DFT results

wurtz-stannite Cu2FeSiS4; r²SCAN and HSE06; highest polar longitudinal frequency 530 cm-1
La2Cu2I [P-6m2]; r²SCAN+rVV10; nearest neighbours (Cu–Cu) 2.45 Å; nearest neighbours (La–Cu) 3.05 Å; nearest neighbours (La–I) 3.52 Å